Within DFT (PBEsol), orthorhombic LaLu2TaO7 in Cmcm (under biaxial strain of +1.5% in the (001) plane) is found to have an E_onset (α = 10 μm⁻¹) of 4.170 eV, a reflectance at 589 nm of 15.86 %, a real part of the complex refractive index at 589 nm of 2.324, an imaginary refractive index (589 nm) of 0.000, a real part of the complex refractive index at 193 nm of 2.223 and an imaginary refractive index (193 nm) of 0.962.
Within r²SCAN0, monoclinic TiSeS4 in P2/m (-3.6% biaxial (100) strain at constant perpendicular cell length) is found to have an E_onset (α = 10 μm⁻¹) of 2.327 eV, a reflectance at 589 nm of 42.12 %, a real part of the complex refractive index at 589 nm of 4.697, an imaginary refractive index (589 nm) of 0.063, a real part of the complex refractive index at 193 nm of 2.034 and an imaginary refractive index (193 nm) of 3.042.
cubic Cs2AgRhCl6 in Fm-3m was studied in r2SCAN meta-GGA, where its E_onset (α = 10 μm⁻¹) equals 2.246 eV, its reflectance at 589 nm equals 26.28 %, its real part of the complex refractive index at 589 nm equals 3.101, its imaginary refractive index (589 nm) equals 0.079, its real part of the complex refractive index at 193 nm equals 1.516 and its imaginary refractive index (193 nm) equals 0.122.
Within HLE17, cubic SiH4 in I-43m is found to have an E_onset (α = 10 μm⁻¹) of 8.822 eV, a reflectance at 589 nm of 3.069 %, a real part of the complex refractive index at 589 nm of 1.425, an imaginary refractive index (589 nm) of 0.000, a real part of the complex refractive index at 193 nm of 1.608 and an imaginary refractive index (193 nm) of 0.000.
Within EV93, orthorhombic CuInSnSe4 in Imma is found to have an E_onset (α = 10 μm⁻¹) of 1.552 eV, a reflectance at 589 nm of 30.57 %, a real part of the complex refractive index at 589 nm of 3.329, an imaginary refractive index (589 nm) of 0.663, a real part of the complex refractive index at 193 nm of 1.651 and an imaginary refractive index (193 nm) of 2.141.
trigonal RbMgBiCl6 in P312 (P = 1.5 GPa) was studied in r2SCAN meta-GGA, where its E_onset (α = 10 μm⁻¹) equals 4.549 eV, its reflectance at 589 nm equals 9.788 %, its real part of the complex refractive index at 589 nm equals 1.911, its imaginary refractive index (589 nm) equals 0.000, its real part of the complex refractive index at 193 nm equals 1.246 and its imaginary refractive index (193 nm) equals 1.226.
tetragonal Cs2SnH5F in I4mm was studied in DFT (PBEsol), where its E_onset (α = 10 μm⁻¹) equals 4.303 eV, its reflectance at 589 nm equals 10.14 %, its real part of the complex refractive index at 589 nm equals 1.935, its imaginary refractive index (589 nm) equals 0.000, its real part of the complex refractive index at 193 nm equals 1.774 and its imaginary refractive index (193 nm) equals 1.158.
orthorhombic CuHg2AlTe4 in Pmn2_1 (uniaxial strain ε = -1% along [100]) was studied in HSE06 hybrid DFT, where its E_onset (α = 10 μm⁻¹) equals 2.264 eV, its reflectance at 589 nm equals 31.55 %, its real part of the complex refractive index at 589 nm equals 3.532, its imaginary refractive index (589 nm) equals 0.318, its real part of the complex refractive index at 193 nm equals 1.826 and its imaginary refractive index (193 nm) equals 2.288.